DFT results

Co3MnO8 (R-3m) / DFT-HSE06 / theoretical band gap: 2.39 eV
C$_{6}$H$_{10}$Te$_{6}$ (C2, no. 5), pressure: 6 GPa / TASK / DOS within ~0.4 eV of E$_{F}$: 0.123 states/eV per atom
Li$_{7}$OF$_{5}$ (Cmcm, no. 63) / DFT-r2SCAN / electron effective mass along b: 0.77 m₀ / electron effective mass along the a axis: 1.0 m₀ / effective mass of electrons along the crystallographic c axis: 1.5 m₀
Ni$_{3}$CoCa$_{2}$Ge$_{4}$ (P-4m2, no. 115) / DFT-r2SCAN / largest spin magnetic moment in an atom-centered sphere: 1.30 Bohr magnetons
Y8GaTe4S3 (R-3m), P substituting for Te (site 1 of 2), 1 in 8 / DFT-r2SCAN / lattice parameter a: 8.231 Å / c-axis lattice parameter: 20.70 Å / average distance from the dopant site to its 6 nearest neighbors: 2.876 Å / volume change per atom: -1.851 %
ZnAuPdMg (F-43m, no. 216) / PET-OMat-S (machine-learned potential) / volume per atom: 16.0 Å³ per atom
NbRhSn (F-43m), holes / r2SCAN with spin–orbit coupling (remark: The undoped crystal's own electrons and holes change the coefficient by 10 μV/K or more up to 10¹⁹ per cm³ at 900 K, and the second set's often at heavier doping and lower temperature too. Those values hang on the gap, and on giving electrons and holes the same relaxation time. HSE06 gives these bands a gap of 1.28 eV) / peak thermoelectric power factor per relaxation time at 300 K: 47 ×10¹⁰ W/(m K² s) / peak thermoelectric power factor per relaxation time at 600 K: 130 ×10¹⁰ W/(m K² s) / peak thermoelectric power factor per relaxation time at 900 K: 170 ×10¹⁰ W/(m K² s)
(20-21)-oriented Hf$_{2}$ScTlN$_{2}$ surface (P6$_{3}$/mmc, no. 194) / DFT (LDA) / surface energy γ: 1.81 J/m^2
Ni$_{2}$Fe$_{4}$Sc$_{2}$YSi$_{6}$ (I4/mmm, no. 139), double counting: fixed, bands: pbesol, kelvin: 300 / PBEsol+DMFT at 300 K with a fixed double counting / share of the density of states projected onto magnetic ions at the poorer gap edge in dynamical mean-field theory (0 if there is no gap or a wide band sets it): 0.00 %
W$_{3}$VNb$_{4}$ (Cmmm, no. 65) / DFT-r2SCAN / DOS within ~0.4 eV of E$_{F}$: 0.963 states/eV per atom / Hill shear modulus: 40.68 GPa / modulus of elasticity (Hill average): 115.1 GPa / E$_{mix}$ (ref. V$_{5}$W$_{3}$ and Nb$_{5}$W$_{3}$, both Cmmm): 29.68 meV atom⁻¹ / Hill-averaged Poisson ratio: 0.414 / speed of sound (longitudinal, polycrystalline): 4.760 km s⁻¹
ZnAg$_{2}$SiO$_{4}$ (Pc, no. 7), under biaxial strain of -3% in the (001) plane / DFT-PBEsol / lowest optical phonon frequency at Γ (imaginary shown as negative): 37.84 cm⁻¹
GeSiO4 (P-421m), (001) surface, 5.6 Å film / DFT (LDA) / E$_{vac}$ − E$_{CBM}$: 5.36 eV
Mn$_{6}$O$_{5}$F$_{7}$ (P1, no. 1) / r2SCAN+U / largest spin magnetic moment in an atom-centered sphere: 4.00 Bohr magnetons
CuCdAlSe3 (Cm), on the lattice of CuCdAlS3 / DFT-r2SCAN (remark: doubtful) / direction-averaged hole mass m$_{h}$ (harmonic mean): 0.380 m₀
θ-Al$_{2}$O$_{3}$ (C2/m, no. 12), Si-Si pair (Si$_\text{Al}$–Si$_\text{Al}$) / PBE0 / binding energy E$_{b}$ (Si$_\text{Al}^{1+}$ + Si$_\text{Al}^{1+}$ -> (Si$_\text{Al}$–Si$_\text{Al}$)$^{2+}$, energy released on pairing): -0.41 eV / binding energy E$_{b}$ (Si$_\text{Al}^{1-}$ + Si$_\text{Al}^{1+}$ -> (Si$_\text{Al}$–Si$_\text{Al}$)$^{0}$, energy released on pairing): 1.41 eV / binding energy E$_{b}$ (Si$_\text{Al}^{1-}$ + Si$_\text{Al}^{1-}$ -> (Si$_\text{Al}$–Si$_\text{Al}$)$^{2-}$, energy released on pairing): 1.27 eV
Al$_{2}$Y$_{11}$Ge$_{8}$ (I4/mmm, no. 139) / DFT-r2SCAN / average Bader volume of Y: 16.9 Å³ / average Bader volume of Al: 24.4 Å³ / average Bader volume of Ge: 32.5 Å³
AlZn$_{4}$La$_{2}$Si$_{3}$ (P-4m2, no. 115) / DFT-r2SCAN / volume per atom: 18.9 Å³ per atom
NbAsP (C2/m), +2.4% shear strain between [001] and [010] / DFT-r2SCAN / lowest optical phonon frequency at Γ (imaginary shown as negative): 144.1 cm⁻¹
MoNb$_{2}$SiGe$_{5}$ (C2, no. 5) / DFT-HSE06 / E$_{f}$: -0.34 eV atom⁻¹
Ag$_{2}$TeO$_{4}$ (C2/m, no. 12), absolute temperature 600 K / DFT-r2SCAN / 50% thermal conductivity accumulation frequency at 100 nm grain size: 108 cm⁻¹ / 90% thermal conductivity accumulation frequency at 100 nm grain size: 342 cm⁻¹
AgNi$_{3}$Ru$_{2}$ (P4/mmm, no. 123) / DFT-r2SCAN (remark: without LO-TO splitting) / highest phonon wavenumber at q = 0 (without LO–TO splitting): 255 cm⁻¹
CdScCsS$_{3}$ (Cmcm, no. 63) / TPSS / median of the energy distribution of optical transitions: 5.397 eV
InOBr/WSeTe heterobilayer / r2SCAN+rVV10 / interface binding energy: 12.7 meV/Å² / vdW gap width: 3.70 Å / interface dipole barrier: 0.0628 eV
PdCs$_{2}$As$_{2}$ (Cmcm, no. 63) / r2SCAN+rVV10 / bulk modulus B: 23 GPa